DFT results

Crystal & Symmetry & Theory & Remark & Result \\
\hline
orthorhombic AgNiF3 & Pnma, No. 62 & r²SCAN+U & - & unit-cell volume 243.0 Å³; number of formula units Z 4 \\
orthorhombic BaV2O6·H2O & P2_12_12_1, No. 19 & B3LYP & it relaxed far from the starting structure & volume of the unit cell (Z = 4) 709.0 Å³; volume per atom 14.77 Å³ \\
rhombohedral ordered SnS0.4Se0.4Te0.2 & R3m, No. 160 & GGA-PBEsol & - & unit cell volume (hexagonal axes) 782.6 Å³; number of atoms in the cell 30 \\
cubic ScAgZnAl & F-43m, No. 216 & HSE & - & conventional cell volume 275.2 Å³; number of atoms in the cell 16 \\
1T-Lu2CCl2 & - & r²SCAN+rVV10 & - & volume of the conventional unit cell 100.4 Å³; number of formula units Z 1 \\
A15 V3Co & - & r²SCAN & - & cell volume V 98.33 Å³; number of atoms in the cell 8 \\
LiBe2InTe4 & I-42m & r²SCAN+rVV10 & - & volume of the conventional unit cell (Z = 2) 430.2 Å³ \\
monoclinic Al2GaTe3 & C2/m, No. 12 & PET-OMat-S (machine-learned potential) & - & cell volume V (Z = 4) 616.6 Å³ \\